Simulation summary

r²SCAN+rVV10 predicts that Ca5SiSb2 [#164] has a ΔHf of -0.78 eV atom⁻¹.
r²SCAN+rVV10 predicts that TlCu2I3 [#63] has a ΔHf of -0.35 eV atom⁻¹.
r²SCAN gives NpBi2 [#64] a ΔHf of -0.51 eV atom⁻¹.
r²SCAN gives BaZn2PF3 [#99] a ΔHf of -2.31 eV atom⁻¹.
r²SCAN predicts that K2UTcO6 [#123] has a ΔHf of -2.44 eV atom⁻¹.
HSE06+D3 predicts that Hg2SeBr2 [#119] has a ΔHf of -0.41 eV atom⁻¹.
r²SCAN predicts that TlYF6 [#11] has a ΔHf of -3.24 eV atom⁻¹.
r²SCAN gives SrMgIn8 [#83] a ΔHf of -0.17 eV atom⁻¹.
r²SCAN gives Ni4OsIr3 [P-4m2] a ΔHf of 0.00 eV atom⁻¹.
r²SCAN gives Pd2Cu3Hg4In [#123] a ΔHf of -0.05 eV atom⁻¹.
r²SCAN+rVV10 gives Rb3TaS4 [Pnma] a ΔHf of -1.50 eV atom⁻¹.
r²SCAN gives WOs3 [#194] a ΔHf of -0.05 eV atom⁻¹.
r²SCAN+rVV10 predicts that ZrIrAs [#62] has a ΔHf of -1.00 eV atom⁻¹.
r²SCAN+rVV10 predicts that CaTl3 [#221] (remark: doubtful: it includes the strain energy of another functional's geometry) has a ΔHf of -0.28 eV atom⁻¹.
r²SCAN gives LiCrTe2 [#164] a ΔHf of -0.75 eV atom⁻¹.
PBEsol predicts that ZrAgZn [#194] has a ΔHf of -0.23 eV atom⁻¹.
HSE06 predicts that PbSn5N8 [#216] has a ΔHf of 0.36 eV atom⁻¹.
PBE gives SnTi3O8 [P3m1] a ΔHf of -2.60 eV atom⁻¹.
PBE predicts that NaVCl3 [P6322] has a ΔHf of -1.48 eV atom⁻¹.
r²SCAN+rVV10 predicts that Li5In2Te [#156] has a ΔHf of -0.57 eV atom⁻¹.
r²SCAN predicts that Rb2MgF4 [#227] has a ΔHf of -3.20 eV atom⁻¹.
r²SCAN+rVV10 gives KCaP [#216] a ΔHf of -0.79 eV atom⁻¹.
r²SCAN+rVV10 predicts that HgMoO4 [C2/c] has a ΔHf of -1.61 eV atom⁻¹.
PET-MAD-S 1.6 (machine-learned potential) gives TaNb2C3 [P-3m1] a ΔHf of -0.71 eV atom⁻¹.
HSE06 gives Hg3Te2O4F4 [#2] a ΔHf of -1.22 eV atom⁻¹.
r²SCAN predicts that Ti3CoBe2Al3 [P-62m] has a ΔHf of -0.41 eV atom⁻¹.
PBE predicts that KCuZnP4 [#43] has a ΔHf of -0.28 eV atom⁻¹.
r²SCAN predicts that Sr2CdAs2 [#36] has a ΔHf of -1.15 eV atom⁻¹.
PBE gives K4BaAs2 [#115] a ΔHf of -0.34 eV atom⁻¹.
PBEsol gives ZrTaAl2 [#123] a ΔHf of -0.32 eV atom⁻¹.
PBE gives Ir2P [#225] a ΔHf of -0.40 eV atom⁻¹.
r²SCAN gives EuBi2 [#63] a ΔHf of -0.73 eV atom⁻¹.